Simulation summary

When CsBrO₃ (R3m, rhombohedral) is calculated with r2SCAN meta-GGA (remark: signs depend on the cell's orientation), the piezoelectric strain tensor component d15 is -22.8 pC/N, the piezoelectric strain tensor component d22 is 5.6 pC/N, the piezoelectric strain tensor component d31 is -0.3 pC/N and the piezoelectric strain tensor component d33 is -10.1 pC/N. When Fe2ScSnO6 (P1) is calculated with r2SCAN+U and HSE06 (remark: signs depend on the cell's orientation), the piezoelectric strain tensor component d11 is 0.6 pC/N, the piezoelectric strain tensor component d12 is -0.3 pC/N, the piezoelectric strain tensor component d13 is 0.0 pC/N, the piezoelectric strain tensor component d14 is -5.8 pC/N, the piezoelectric strain tensor component d15 is 0.4 pC/N and the piezoelectric strain tensor component d16 is -1.8 pC/N. We ran r2SCAN+rVV10 and r2SCAN on Ba3ThSe7 (Imm2) (remark: signs depend on the cell's orientation) and found that its piezoelectric strain tensor component d15 is 17.9 pC/N, its piezoelectric strain tensor component d24 is 8.6 pC/N, its piezoelectric strain tensor component d31 is 4.5 pC/N, its piezoelectric strain tensor component d32 is 0.8 pC/N and its piezoelectric strain tensor component d33 is -4.5 pC/N. We ran r2SCAN meta-GGA on Zr₂FePtSb₂ (I4̄2d, tetragonal) (remark: signs depend on the cell's orientation) and found that its piezoelectric strain tensor component d14 is 5.5 pC/N and its piezoelectric strain tensor component d36 is 11.0 pC/N. We ran r2SCAN meta-GGA on CdZnO₂ (Pmn2₁, orthorhombic) (remark: signs depend on the cell's orientation) and found that its piezoelectric strain tensor component d15 is 24.1 pC/N, its piezoelectric strain tensor component d24 is -19.4 pC/N, its piezoelectric strain tensor component d31 is 5.5 pC/N, its piezoelectric strain tensor component d32 is -14.7 pC/N and its piezoelectric strain tensor component d33 is 11.6 pC/N. We ran PBEsol+U on ZrNbO₄ (I4₁md, tetragonal) (remark: signs depend on the cell's orientation) and found that its piezoelectric strain tensor component d15 is 2.4 pC/N, its piezoelectric strain tensor component d31 is 0.7 pC/N and its piezoelectric strain tensor component d33 is -0.8 pC/N. When SrAg₂SiSe₃S (P1, triclinic) is calculated with r2SCAN+rVV10 and r2SCAN (remark: signs depend on the cell's orientation), the piezoelectric strain tensor component d31 is 0.7 pC/N, the piezoelectric strain tensor component d32 is -2.2 pC/N, the piezoelectric strain tensor component d33 is 0.9 pC/N, the piezoelectric strain tensor component d34 is -1.2 pC/N, the piezoelectric strain tensor component d35 is 9.7 pC/N and the piezoelectric strain tensor component d36 is 4.9 pC/N. When Mn2FeWO6 (P1) is calculated with r2SCAN+U and HSE06 (remark: signs depend on the cell's orientation), the piezoelectric strain tensor component d31 is 1.1 pC/N, the piezoelectric strain tensor component d32 is -1.9 pC/N, the piezoelectric strain tensor component d33 is -6.3 pC/N, the piezoelectric strain tensor component d34 is -3.9 pC/N, the piezoelectric strain tensor component d35 is -1.8 pC/N and the piezoelectric strain tensor component d36 is 0.7 pC/N. We ran r2SCAN+U and HSE06 on γ-NaFeO₂ (remark: signs depend on the cell's orientation) and found that its piezoelectric strain tensor component d14 is 0.5 pC/N. We ran r2SCAN meta-GGA on Ba3Tm4O9 (R32) (remark: signs depend on the cell's orientation) and found that its piezoelectric strain tensor component d11 is 0.4 pC/N. When SrV₄O₁₀ (Cm, monoclinic) is calculated with r2SCAN+U and HSE06 (remark: signs depend on the cell's orientation), the piezoelectric strain tensor component d31 is -1.2 pC/N, the piezoelectric strain tensor component d32 is 0.0 pC/N, the piezoelectric strain tensor component d33 is 3.7 pC/N and the piezoelectric strain tensor component d35 is 1.7 pC/N. When Cd2SeS (P-4m2) is calculated with r2SCAN+rVV10 and r2SCAN (remark: signs depend on the cell's orientation), the piezoelectric strain tensor component d15 is 12.1 pC/N and the piezoelectric strain tensor component d31 is 6.0 pC/N.